When monoclinic Ge2H4O2SSe (Pc) is calculated with rVV10, the calculated lowest direct bandgap is 2.317 eV.
When monoclinic AgAuSb4 (P2/m) is calculated with optPBE-vdW, the D(E) averaged from about 0.2 eV below to about 0.2 eV above E_F is 0.508 states/eV per atom.
We ran rVV10 on orthorhombic IF3 (Cmc21) (remark: doubtful: the cell's symmetry or starting geometry may have kept it from a lower structure) and found that its atomic volume is 17 Å^3/atom.
We ran r²SCAN+rVV10 on monoclinic Ni2BaSb2 (C2/m) and found that its atomic volume is 23 Å^3/atom.